Task: estimate the r²SCAN result for In₅GaSb₅As (P3m1).
Answer: unit-cell volume (Z = 1) 396.6 Å³

Q: What does HSE06 give for Ru₄TaNb₃C₆ (P1)?
A: The unit-cell volume is 163.2 Å³ and the number of formula units Z is 1.

Task: estimate the SevenNet-0 (machine-learned potential) result for ZnAl2Se4 (Fd-3m).
Answer: unit-cell volume 1227 Å³ and number of atoms in the cell 56

Task: estimate the MACE-MPA-0 (machine-learned potential) result for Rb₆PbO₅ (I4mm).
Answer: unit-cell volume (24 atoms) 539.1 Å³

Q: What does HSEsol give for InNiSb (F-43m)?
A: The unit-cell volume is 230.8 Å³ and the number of formula units Z is 4.

Q: What does r²SCAN give for Fe2Au3B (P21/m)?
A: The unit-cell volume is 163.9 Å³ and the number of atoms in the cell is 12.

Q: What does r2SCANh give for La₂TiNbO₃N₃ (R3)?
A: The unit-cell volume (hexagonal axes, Z = 3) is 383.7 Å³.

Task: estimate the r2SCAN+rVV10 result for Zn2Ga2S5 (R3m).
Answer: unit-cell volume (hexagonal axes) 526.5 Å³ and number of atoms in the cell 27

Q: What does r²SCAN give for CuBe2GaSe4 (I-4)?
A: The unit-cell volume is 309.1 Å³, the number of formula units Z is 2 and the volume per atom is 19.32 Å³.

Task: estimate the LDA result for La2Ag4PbGa (R-3m).
Answer: unit-cell volume (hexagonal axes, 24 atoms) 516.5 Å³

Q: What does r2SCAN+rVV10 give for InAlSb₂ (I-42d)?
A: The unit-cell volume is 507.2 Å³ and the number of formula units Z is 4.

Task: estimate the PBE result for 2H-GaAs.
Answer: unit-cell volume 94.74 Å³ and number of atoms in the cell 4

Q: What does r²SCAN give for KTi₄C₃O₂ (R-3m)?
A: The unit-cell volume (hexagonal axes, 30 atoms) is 329.7 Å³.

Task: estimate the PET-OMat-S (machine-learned potential) result for TaSi4C5 (R3m).
Answer: unit-cell volume (hexagonal axes, Z = 3) 337.4 Å³

Q: What does MACE-MPA-0 (machine-learned potential) give for Cu₇Ag (P-6m2)?
A: The unit-cell volume is 102.9 Å³ and the number of atoms in the cell is 8.

Task: estimate the r²SCAN result for KNbS₃ (Amm2) (remark: doubtful: it relaxed to a cell whose proportions differ from the given one's by over 8%).
Answer: unit-cell volume 251.9 Å³, number of atoms in the cell 10 and volume per atom 25.19 Å³

Q: What does AM05 give for HfNiSi₄ (C2/m)?
A: The unit-cell volume (12 atoms) is 181.8 Å³.

Q: What does HSE06 give for BaAlNbO5 (C2/c)?
A: The unit-cell volume (32 atoms) is 448.3 Å³ and the volume per atom is 14.01 Å³.

Q: What does r2SCAN+rVV10 give for C₂₂H₁₈N₄O₂ (P-1)?
A: The unit-cell volume is 421.4 Å³, the number of formula units Z is 1 and the volume per atom is 9.160 Å³.

Q: What does SCAN give for LaTi₂Al₂₀ (Fd-3m)?
A: The unit-cell volume (184 atoms) is 3139 Å³.

Q: What does PBEsol give for Au2ZnSiS4 (I-42m)?
A: The unit-cell volume is 319.8 Å³ and the number of atoms in the cell is 16.

Task: estimate the r2SCAN+rVV10 result for La2Ga2IBr (P3m1).
Answer: unit-cell volume 184.3 Å³ and number of formula units Z 1

Q: What does PBEsol give for TiNbMo₂ (Fm-3m)?
A: The unit-cell volume is 252.6 Å³ and the number of formula units Z is 4.

Q: What does MACE-MPA-0 (machine-learned potential) give for Nb₄Co (Ibam)?
A: The unit-cell volume is 338.9 Å³ and the number of atoms in the cell is 20.

Task: estimate the PBEsol result for filled skutterudite CaOs₄Sb₁₂.
Answer: unit-cell volume 809.0 Å³, number of formula units Z 2 and volume per atom 23.79 Å³

Task: estimate the PBEsol result for Hg₃CdS₄ (Amm2).
Answer: unit-cell volume 405.6 Å³, number of formula units Z 2 and volume per atom 25.35 Å³

Task: estimate the PBEsol result for CO₂ (P3₂21).
Answer: unit-cell volume 64.54 Å³, number of formula units Z 3 and volume per atom 7.171 Å³

Q: What does r²SCAN give for SrYAg₂ (P4/mmm)?
A: The unit-cell volume (Z = 1) is 106.3 Å³.

Q: What does PET-MAD-S 1.6 (machine-learned potential) give for InPd₄Sb₃ (Imm2)?
A: The unit-cell volume is 328.7 Å³ and the number of atoms in the cell is 16.

Q: What does AM05 give for PtF₃ (R-3c)?
A: The unit-cell volume (hexagonal axes, Z = 6) is 344.8 Å³ and the volume per atom is 14.37 Å³.

Task: estimate the r2SCAN+rVV10 result for LaYRhPd (Amm2).
Answer: unit-cell volume (Z = 2) 181.3 Å³ and volume per atom 22.66 Å³

Task: estimate the r2SCAN+rVV10 result for BaSrRhGe (R3m).
Answer: unit-cell volume (hexagonal axes) 414.4 Å³ and number of atoms in the cell 12